According to r2SCAN, monoclinic Mn8 Nb3 Zn1 [Cm] has a g(E_F) of 0.72 per eV per atom.
At the r2SCAN level, monoclinic Co2 Ge4 In1 Y4 [C2/m] shows a g(E_F) of 0.31 per eV per atom.